DFT results

## ReRbF5 (space group C2/m, No. 12)
r²SCAN results
total spin moment: 0.00 μB/formula unit

## PuGa (space group R-3m)
v2-sregTM results
remark: not the ground state
magnetic moment: 4.2 μB/formula unit

## CuIn2Ge2N5 (space group Pbcn)
r²SCAN results
net magnetic moment: 0.00 μB per formula unit

## Ni3Fe2Co2 (space group Cm, No. 8)
BEEF-vdW results
remark: another spin order may be lower
total spin moment: 10.38 μB/formula unit

## AlCr2MoC2 (space group P63/mmc, No. 194)
PBEsol results
remark: another spin order may be lower
total spin moment: 1.46 μB per formula unit

## Mg5CaN4 (space group P-3m1, No. 164)
r²SCAN results
net moment: 0.00 μB/formula unit

## Fe8PbSbAs2 (space group I4mm)
PBEsol results
remark: another spin order may be lower
net magnetic moment: 17.07 μB per formula unit

## Be3Zn4H4Te5 (space group P1, No. 1)
r2SCANh results
magnetic moment: 0.00 μB/formula unit

## L12 CrNi3 (space group Pm-3m)
LAK results
net moment: 4.32 μB/formula unit

## Ga2NiCoGe (space group P3m1, No. 156)
PBE results
magnetic moment per formula unit: 0.00 μB

## AgS3O10 (space group C2/c, No. 15)
r²SCAN results
total spin moment: 0.00 μB/formula unit

## CuSeO3 (space group P21/c, No. 14)
r2SCAN+rVV10 results
total magnetic moment: 0.00 μB per formula unit

## Sn2CaBa (space group Pmn21, No. 31)
r²SCAN results
total magnetic moment per formula unit: 0.00 μB

## Ti2CeTe6 (space group R-3, No. 148)
r²SCAN results
M_tot per f.u.: 0.00 Bohr magnetons

## Nb5Mg5O17 (space group Pnnm, No. 58)
r²SCAN results
magnetic moment: 0.00 μB/formula unit

## LiYW2O8 (space group P2/c)
r²SCAN results
magnetic moment per formula unit: 0.00 μB

## Al2ZnIr2CoZr3 (space group Amm2, No. 38)
r²SCAN results
total magnetization: 0.00 μB per formula unit

## Sc3GeSi4 (space group P-6, No. 174)
PBEsol results
total spin moment: 0.00 μB/formula unit

## V2MoSe4Te2 (space group P3m1)
r²SCAN results
remark: other calculations of this phase find no net moment
total spin moment: 2.05 μB per formula unit

## Ta2Ba2O7 (space group Fd-3m, No. 227)
r²SCAN results
magnetic moment: 0.00 μB/formula unit

## CuCrTi3Te8 (space group R3m, No. 160)
AM05 results
remark: another spin order may be lower
magnetic moment: 3.00 μB/formula unit

## 6H-perovskite Ir2TiBa3O9
r²SCAN results
total spin moment per formula unit: 2.00 μB

## Co2NiAl4 (space group I4/mmm)
r²SCAN results
remark: the magnetic order is undecided
total magnetic moment: 0.00 μB/formula unit

## InSbTe (space group P-3m1, No. 164)
r2SCAN+rVV10 results
total spin moment per formula unit: 0.00 μB

## Sn2Cr (space group P6222, No. 180)
HSE06 results
remark: another spin order may be lower
magnetic moment per formula unit: 3.52 μB

## L21 SnNiCu2
optB88-vdW results
magnetic moment per formula unit: 0.00 μB

## NbAl7Ag8O16 (space group P-3m1, No. 164)
r²SCAN results
remark: the magnetic order is undecided
total spin moment per formula unit: 1.14 μB

## InLiK2F6 (space group Fm-3m, No. 225)
HSE06 results
total spin moment: 0.00 μB per formula unit

## Ta3Bi4Sr8SbO24 (space group P-1, No. 2)
HSE06 results
magnetic moment: 0.00 μB per formula unit

## FeCaS2O8 (space group C2/m, No. 12)
HSE06 results
remark: other calculations of this phase find no net moment
net moment: 4.00 μB/formula unit

## BaZnS2 (space group C2/c)
r²SCAN results
total spin moment: 0.00 μB/formula unit

## In2PdMg2 (space group I4/mmm, No. 139)
r2SCAN+rVV10 results
magnetic moment: 0.00 μB per formula unit